Simulation summary

Crystal; Symmetry; Theory; Unit cell volume (hexagonal axes, 42 atoms) [Å³]
rhombohedral Be3Mg4S6Se; R3m; PBEsol; 806.5